Simulation summary

We ran r²SCAN on intermetallic LaIrPdSn₂ [P4/nmm] and found that its bare Drude plasma energy is 4.29 eV, its lowest unscreened intraband plasma energy over electric-field directions is 2.69 eV, its lowest plasmon energy is 13.30 eV, its plasmonic figure of merit −ε′/ε″ at 633 nm is 0.31, its solar absorptivity of the opaque material is 42 % and its fraction of daylight transmitted by a 10-nm-thick film is 41 %. We ran r2SCAN+rVV10 on BaGeSe3 [C2/m] and found that its occupied Se 4p band centre relative to the VBM is -1.92 eV. We ran r²SCAN on intermetallic La₃Al₂ [Immm] and found that its lightness in the CIE L*a*b* color space is 82, its CIELAB a* is -2, its CIE 1976 b* coordinate is 1 and its chroma C* is 2. We ran r²SCAN on PdPt2Cu [R-3m] and found that its mean Bader charge on palladium atoms is 0.09 e, its mean Bader charge on platinum atoms is -0.23 e and its mean Bader charge on copper atoms is 0.37 e. When Co₃Mn₃S₈ (cobalt manganese sulfide) [R-3m] is calculated with r²SCAN, the EFG Vzz (Co) is -1.51 ×10²¹ V/m², the η of the EFG at Co is 0.84, the modulus of the cobalt nuclear quadrupole coupling e²Qq/h is 15.3 MHz and the position of the highest-frequency peak in the cobalt NQR spectrum is 3.04 MHz. We ran r²SCAN on intermetallic CaLaY₂Ru [P4/mmm] and found that its bulk modulus B is 43 GPa. When AuSn₃P (gold tin phosphide) [P2₁/m] is calculated with r2SCAN+rVV10, the minimum Sn–P interatomic distance is 2.56 angstrom and the minimum Au–Sn interatomic distance is 2.75 angstrom. We ran r²SCAN on intermetallic Sc₅Mg₂Rh₂Ga [P4/mbm] and found that its R(450 nm) is 46 %, its R(550 nm) is 50 %, its R(633 nm) is 53 % and its R(650 nm) is 54 %. We ran r2SCAN+U on pyrochlore Lu₂V₂O₇ and found that its high-frequency edge of the phonon DOS is 788 cm^-1, its arithmetic mean of the phonon frequencies is 332 cm^-1, its Debye temperature from the mean lattice vibrational frequency is 637 K, its widest phononic band gap is 57 cm^-1, its ZPVE is 61.8 meV atom⁻¹ and its specific heat capacity at constant volume cV (T = 298 K) is 0.382 J g⁻¹ K⁻¹. When Ti₅As₃ (titanium arsenide) [Pnma] is calculated with GGA-PBEsol, the temperature coefficient of resistivity at 300 K is 0.37 % per K, the electrical resistivity at 77 K is 41 μΩ-cm, the 300 K resistivity of a 8 nm line along the most conductive of the three axes is 310 μΩ-cm, the 300 K current-weighted mean free path of conduction electrons is 1.2 nm, the Drude scattering time τ at 300 K is 6.7 fs and the electronic thermal conductivity κe at 300 K estimated using the Wiedemann-Franz law is 2.6 W/(m K). When C₂₀H₁₈N₄O₁₅P₂V₄ [P-1] is calculated with HSE, the calculated E_gap is 2.77 eV. We ran r²SCAN on the (10-10) surface of Ca3SeS2 [P-3m1] (ending in Ca (out of CaS) over S (out of CaS) and CaSe) and found that its occupied surface-state energy referenced to the valence band top is 0.24 eV, its offset of the empty surface band minimum below the bulk CBM is 0.63 eV and its mean of the two principal surface stresses (tension positive) is -0.3 N/m. We ran HSE on ZnBeSe₂ (zinc beryllium selenide) [R3m] and found that its calculated Eg (direct) is 3.40 eV, its calculated band gap with SOC is 3.21 eV and its calculated lowest direct bandgap including spin-orbit interaction is 3.25 eV. When InGa₂P₂As [I-4m2] is calculated with HSE, the calculated direct gap Eg,dir is 1.640 eV. We ran r²SCAN on Na₃AsF₆ [P2₁/c] and found that its mean Bader charge on sodium atoms is 0.91 e, its mean Bader charge on arsenic atoms is 2.02 e and its mean Bader charge on fluorine atoms is -0.79 e. We ran r2SCAN+rVV10 on GeS [P6₃mc] (calculated at 300 K) and found that its median group speed of heat-carrying modes in the direction of poorest heat conduction is 1.4 km s⁻¹ and its median heat-carrier lifetime in the least thermally conductive direction is 3.2 ps. We ran r²SCAN on NaPrW2O8 [C2/m] and found that its splitting of the top two valence bands is 0.02 eV. When intermetallic Y₂PdSn₂ [C2/m] is calculated with HSE, the calculated E_gap is 0.00 eV. When In0.9375Al0.0625As/In0.625Ga0.375As0.4375Sb0.5625 on InAs(001) is calculated with HSE06 + SOC, the conduction band lineup (second layer measured from the first layer) is 0.297 eV, the valence band lineup (first layer measured from the second layer) is -0.496 eV, the calculated band gap Eg of the first layer is 0.394 eV and the calculated band gap Eg of the second layer is 0.195 eV. We ran r2SCAN+U on elpasolite K₂NaCrF₆ and found that its energy above the ground-state hull is 0.0 meV atom⁻¹ and its ρ_calc is 3.17 g/cm^3. We ran r2SCAN+rVV10 on (NH₄)₂PO₃F [Pna2₁] and found that its hole mass along the b-axis is 4.3 m_e and its effective mass of holes in the c direction is 11 m_e. When Ti₂GaN (titanium gallium nitride) [R-3m] (strained +2.25% in shear between [1-100] and [0001]) is calculated with HSE, the lowest ω_opt(Γ) (< 0 if imaginary) is 125.7 cm^-1. We ran r²SCAN on EuPdSb [Pnma] and found that its bulk modulus B is 76 GPa. When ScMgB₄ (scandium magnesium boride) [P6/mmm] is calculated with r²SCAN, the Sc 3d orbital occupancy per atom is 1.8, the occupied Sc 3d band centre relative to EF is -2.93 eV, the B 2p orbital occupancy per atom is 2.7 and the occupied B 2p band centre relative to EF is -3.68 eV. When CdInSbS [R3m] is calculated with BEEF-vdW, the volume is 32.2 Å3/atom. When AgCu₂TeO₆ [C2/c] is calculated with HSE, the calculated E_gap is 1.75 eV. When intermetallic Ti₈PtSn₂ [C2/m] is calculated with r²SCAN, the EFG Vzz (Sn) is 5.31 ×10²¹ V/m² and the η of the EFG at Sn is 0.30. We ran r²SCAN on La3Nb2Ge2 [I4/mmm] and found that its volume is 26.2 Å3/atom. We ran r²SCAN on YScSi (yttrium scandium silicide) [I4/mmm] and found that its bulk modulus B is 77 GPa. We ran r2SCAN+SOC on a (100)-oriented surface of Cs₂GeF₂Cl₄ [I4/mmm] (14.0 Å thick layer) (remark: doubtful: it includes the strain energy of another functional's geometry) and found that its γ_surf is 0.11 J m⁻². When intermetallic HgSn₂Bi₂ [C2/m] is calculated with r2SCAN+rVV10, the EFG Vzz (Sn) is -6.58 ×10²¹ V/m², the η of the EFG at Sn is 0.07, the EFG Vzz (Bi) is -20.2 ×10²¹ V/m², the η of the EFG at Bi is 0.13, the modulus of the bismuth nuclear quadrupole coupling e²Qq/h is 206 MHz and the position of the highest-frequency peak in the bismuth NQR spectrum is 34.2 MHz. We ran r2SCAN+U on InVF₃ (indium vanadium fluoride) [Pm-3m] and found that its bulk modulus B is 79 GPa.